DFT results

## Na4DySc3Te8 (R-3m)
r2SCAN+rVV10 results
in-plane (ab) hole effective mass: 0.31 m_0
hole effective mass along the c axis: 2.9 m_0